Calculated properties

| crystal | symmetry | method | result |
|---|---|---|---|
| La3Ni3Bi4 | I-43d | DFT (PBE) | unit-cell volume 992.4 Å³; number of atoms in the cell 40 |
| KV3O6 | P1 | r²SCAN+U | volume of the unit cell 143.4 Å³; number of formula units Z 1 |
| LiErMgWN₄ | Pc, monoclinic | r2SCAN meta-GGA | cell volume (Z = 2) 213.8 Å³ |
| MoRu3Al2 | P4/mmm | r2SCAN meta-GGA | volume of the unit cell (6 atoms) 82.53 Å³ |
| Mn-Au-Ag compound MnAu₅Ag₂ | I4/mmm, tetragonal | SevenNet-0 (machine-learned potential) | volume of the conventional unit cell 280.1 Å³; number of formula units Z 2; volume per atom 17.50 Å³ |
| SrSiF₆ (strontium hexafluorosilicate) | R-3m, rhombohedral | HSE06 hybrid DFT | volume of the unit cell (hexagonal axes) 286.3 Å³; number of formula units Z 3; volume per atom 11.93 Å³ |
| FeSi (iron monosilicide) | Pnma, orthorhombic | r2SCAN meta-GGA | conventional cell volume 96.24 Å³; number of formula units Z 4 |
| Ni3Si2 | P-6m2 | AM05 | conventional cell volume (5 atoms) 58.11 Å³; volume per atom 11.62 Å³ |
| Y-Pt-Ga compound YPt₂Ga₂ | I4/mmm, tetragonal | PET-OMat-S (machine-learned potential) | unit cell volume (Z = 2) 184.2 Å³ |
| LaCo₂H₆ (lanthanum cobalt hydride) | Cmmm, orthorhombic | r2SCAN meta-GGA | unit cell volume (18 atoms) 154.1 Å³ |
| ZnAlGaO₄ (zinc aluminum gallium oxide) | Imma, orthorhombic | WC | cell volume (Z = 4) 280.7 Å³ |
| Sc₂SnSe₅ (scandium tin selenide) | C2/m, monoclinic | r²SCAN+rVV10 | volume of the unit cell (32 atoms) 808.0 Å³; volume per atom 25.25 Å³ |
| Rb₃Dy₃ZrS₈ (rubidium dysprosium zirconium sulfide) | R-3m, rhombohedral | r²SCAN+rVV10 | unit cell volume (hexagonal axes, 45 atoms) 1251 Å³ |
| Ta-Mo compound Ta₂Mo | Fmmm, orthorhombic | SOGGA | unit cell volume 200.7 Å³; number of formula units Z 4 |
| LiAlSi₂As₄ | P-42c, tetragonal | r2SCAN meta-GGA | unit cell volume (Z = 2) 345.8 Å³ |
| RuAl2 | Fddd | r2SCAN meta-GGA | cell volume V (24 atoms) 329.5 Å³ |
| β-CoGa | - | r²SCAN-L | unit-cell volume (Z = 1) 23.21 Å³; volume per atom 11.61 Å³ |
| Sn₃CSi₁₂ | P3m1, trigonal | GFN1-xTB (tight binding) | cell volume (16 atoms) 340.3 Å³ |
| PbB2O4 | Cccm | DFT (PBEsol) | cell volume V (Z = 4) 309.7 Å³; volume per atom 11.06 Å³ |
| Zr5Pb3Te | P63/mcm | r2SCAN meta-GGA | unit cell volume 419.4 Å³; number of formula units Z 2 |
| Sr3Ca3Pb2O8 | R3m | r2SCAN meta-GGA | volume of the conventional unit cell (hexagonal axes) 773.8 Å³; number of atoms in the cell 48; volume per atom 16.12 Å³ |
| BaSrPtSi | R3m | DFT-LDA | unit cell volume (hexagonal axes, 12 atoms) 378.6 Å³; volume per atom 31.55 Å³ |
| tetragonal Nb₄N₃ | - | r2SCAN meta-GGA | conventional cell volume (Z = 2) 166.5 Å³ |
| MoCl₄ (molybdenum tetrachloride) | P-1, triclinic | r²SCAN+U+rVV10 | conventional cell volume 245.7 Å³; number of formula units Z 2 |
| Ta2Mo2S7Te | P3m1 | r²SCAN+D3(BJ) | unit-cell volume (12 atoms) 234.3 Å³ |
| Ta-Os-Ru compound Ta₁₂OsRu₃ | I4/mmm, tetragonal | DFT (PBEsol) | volume of the unit cell 530.3 Å³; number of formula units Z 2 |
| Rb₅AgO₂Te | P4/mmm, tetragonal | HSE06 hybrid DFT | cell volume V (9 atoms) 311.1 Å³ |
| Ba₂H₃I | P-3m1, trigonal | r2SCAN meta-GGA | conventional cell volume 142.7 Å³; number of formula units Z 1; volume per atom 23.78 Å³ |
| ZrGeTe4 | Cmc21 | SevenNet-l3i5 (machine-learned potential) | conventional cell volume (24 atoms) 768.8 Å³ |
| Al₂CS | P-4m2, tetragonal | DFT-LDA | cell volume V (4 atoms) 59.14 Å³ |
| YScSb (yttrium scandium antimonide) | P4/nmm, tetragonal | HSEsol | unit cell volume 148.6 Å³; number of atoms in the cell 6 |
| YSi₂ (yttrium disilicide) | R-3m, rhombohedral | DFT (PBEsol) | volume of the unit cell (hexagonal axes, Z = 3) 183.6 Å³ |